Simulation summary

LaFeRuGe$_2$ (space group I$\bar{4}$m2), neutral carbon interstitial, 25-atom supercell
functional: HSE
density of states within about 0.4 eV of the Fermi level: 0.360 states/eV per atom

La$_3$Ni$_2$Ag$_2$Si$_4$ (space group Immm)
functional: r²SCAN
energy of formation: -0.67 eV/atom

MgRhPtSn (space group I-4m2)
functional: r²SCAN
permittivity at 633 nm (ε1): -0.50
permittivity at 633 nm (ε2): 12

Zr$_2$Au$_3$Al$_4$ (space group Cmce)
functional: r²SCAN
interband ε2 (3 eV): 16
interband ε2 (5 eV): 10

YPt2Au (space group I-4m2)
functional: r²SCAN
states at the Fermi level: 0.24 per eV per atom

Dy$_2$Ni$_2$Al (space group Immm)
functional: r²SCAN
remark: metallic, and in good metals electrons carry most of the heat
bulk over shear modulus: 2.56
longitudinal sound speed: 4.20 km/s
transverse sound speed: 2.13 km/s
mean sound speed: 2.39 km/s
Debye temperature: 269 K
minimum lattice thermal conductivity: 0.68 W/(m K)

Mg$_2$NiCu$_3$ (space group R$\bar{3}$m), at the lattice parameters of Mg$_2$IrCu$_3$
functional: GGA-PBEsol
phonon-limited resistivity at 300 K: 7.3 μΩ cm

CaGa2S4 (space group Fddd), Mg on Ga's site, site 32h at 0.09 0.3 0.25, in the growth that favours it most
functional: r²SCAN with HSE06 band edges
remark: further charges may be stable
formation energy with Fermi level in mid gap: 0.26 eV

ZrGeTeSe3 (space group Cmc21)
functional: r²SCAN+rVV10
electron mass within layers: 0.43 m_e
electron density of states mass: 0.89 m_e
effective density of conduction states at 300 K: 2.1e+19 per cm³
distance to the next conduction band: 0.00 eV
hole mass: 0.51 m_e
hole mass within layers: 0.48 m_e

Li$_2$IrPdN (space group P4/mmm)
functional: r²SCAN
states at Fermi level with spin-orbit coupling: 0.27 per eV per atom

TbBi (space group Fm-3m)
functional: r²SCAN+rVV10
wavelength (dip in reflectance): 580 nm
reflectance (dip in reflectance): 41 %

MgTiNi2Sb2 (space group I-42d)
functional: r²SCAN
electron Frohlich coupling: 0.271
electron polaron binding: 8.7 meV
electron polaron mass: 1.2 m_e
hole Frohlich coupling: 0.189
hole polaron binding: 6.1 meV
hole polaron mass: 0.72 m_e

Ni$_4$Ge$_3$Si (space group Pm)
functional: r²SCAN
volume: 12.9 Å³/atom

Cs$_4$KLiGa$_2$F$_{12}$ (space group R$\bar{3}$m)
functional: r²SCAN
electron mass (in the ab plane): 0.51 m_e
electron mass (along c): 0.48 m_e

YNbN$_2$ (space group P6$_3$/mmc)
functional: r²SCAN
hydrostatic bulk modulus: 245 GPa

SrYPt$_{10}$ (space group Pmmm)
functional: r²SCAN
energy of formation: -0.67 eV/atom